DFT results

orthorhombic Mn2NI (space group Pna21); r2SCAN+rVV10; cell volume (16 atoms): 323.0 Å³; volume per atom: 20.19 Å³
monoclinic BiSbS3 (space group P21/m); PET-OMAD-S+D3(BJ) (machine-learned potential); cell volume: 232.8 Å³; number of atoms in the cell: 10; volume per atom: 23.28 Å³
hexagonal Hf3RhCo2Al3 (space group P-62m); MACE-MPA-0 (machine-learned potential); cell volume: 144.2 Å³; number of formula units Z: 1
Sc2AuAl3 (space group Pmm2); PBEsol; cell volume (6 atoms): 108.3 Å³; volume per atom: 18.05 Å³
RbTiO(PO4) (space group Pna21); vdW-DF-cx; cell volume (64 atoms): 892.8 Å³
orthorhombic MnRuZn4 (space group Immm); HSE12 (remark: not the ground state); cell volume: 170.7 Å³; number of atoms in the cell: 12; volume per atom: 14.23 Å³
tetragonal Pb2OTe (space group P-4m2); LDA; cell volume (Z = 1): 98.60 Å³; volume per atom: 24.65 Å³
NiFe5Pt2 (space group Cmmm); PBE; cell volume (Z = 2): 206.1 Å³; volume per atom: 12.88 Å³
tetragonal BaNi2P2 (space group I4/mmm); r2SCAN; cell volume (Z = 2): 183.6 Å³
hexagonal VNbC2 (space group P-6m2); PBE; cell volume: 48.17 Å³; number of atoms in the cell: 4; volume per atom: 12.04 Å³
Zr5Te (space group C2/m); r2SCAN; cell volume (Z = 2): 274.7 Å³
layered lithium nickel oxide; PET-OMat-S (machine-learned potential); cell volume (hexagonal axes): 104.1 Å³; number of atoms in the cell: 12
tetragonal La5RuTe4 (space group I4/m); r2SCAN; cell volume: 671.1 Å³; number of formula units Z: 2; volume per atom: 33.56 Å³
trigonal SrZnGaSi5As2 (space group P-3m1); r2SCAN; cell volume (40 atoms): 866.8 Å³; volume per atom: 21.67 Å³
monoclinic Ag10Cu3Au (space group Pm); PBEsol; cell volume (Z = 1): 218.6 Å³; volume per atom: 15.61 Å³
orthorhombic CoCu3 (space group Pmmm); PET-OMat-S (machine-learned potential); cell volume: 46.32 Å³; number of atoms in the cell: 4
orthorhombic laughing gas (space group Pnma); PBEsol+D3(BJ); cell volume (12 atoms): 188.5 Å³; volume per atom: 15.71 Å³
Cs3RbAu2P2 (space group Pm); rev-vdW-DF2; cell volume: 274.8 Å³; number of formula units Z: 1
rhombohedral Ti4CrC5 (space group R-3m); PBE; cell volume (hexagonal axes): 293.5 Å³; number of atoms in the cell: 30; volume per atom: 9.783 Å³
orthorhombic H5NF2 (space group Imm2); PBEsol+D3(BJ); cell volume: 131.3 Å³; number of atoms in the cell: 16
ZrSnTe (space group P4/nmm); LDA; cell volume: 139.1 Å³; number of formula units Z: 2
trigonal PbGeSO6 (space group P312); HSE06; cell volume: 107.4 Å³; number of atoms in the cell: 9
rutile tin dioxide; PBEsol; cell volume: 72.70 Å³; number of formula units Z: 2
HfTiSe4 (space group C2); r2SCAN+D3(BJ); cell volume: 1132 Å³; number of atoms in the cell: 48
trigonal ordered HgSe0.5S0.5 (space group P3m1); r2SCAN+rVV10; cell volume: 109.1 Å³; number of atoms in the cell: 4
orthorhombic SrH4O3 (space group Pmc21); optB88-vdW; cell volume (16 atoms): 147.9 Å³
cubic Eu2AlUO6 (space group Fm-3m); r2SCAN; cell volume (40 atoms): 525.2 Å³; volume per atom: 13.13 Å³
rhombohedral In2Ga2Al3As7 (space group R3m); r2SCAN; cell volume (hexagonal axes, Z = 3): 1024 Å³
monoclinic Ta3Nb2C5 (space group C2/m); PBE; cell volume: 224.9 Å³; number of formula units Z: 2; volume per atom: 11.24 Å³
tetragonal Cd2ZnTe3 (space group I-4m2); PET-MAD-S 1.6 (machine-learned potential); cell volume: 394.1 Å³; number of formula units Z: 2
hexagonal Ga2TeSe (space group P63mc); PBE+D3(BJ); cell volume: 218.4 Å³; number of formula units Z: 2
C11H18O3 (space group P21); r2SCAN+rVV10; cell volume (64 atoms): 530.6 Å³